Computed values

Formula & Space group & Functional & Result \\
\hline
ZnTe–AlGaSb (Al fraction 0.75) heterointerface, (110) orientation, at the in-plane lattice constant of ZnTe & - & HSE06 with spin–orbit coupling & ΔE$_v$ (ZnTe relative to Al$_{0.75}$Ga$_{0.25}$Sb) -0.582 eV; computed band gap of ZnTe 1.99 eV; computed band gap of Al$_{0.75}$Ga$_{0.25}$Sb 1.29 eV \\
Cs$_3$Sb$_2$ & C2/c & r2SCAN+rVV10 & μ_0M_s 0.048 T; electron spin polarisation at ε$_F$ -99 % \\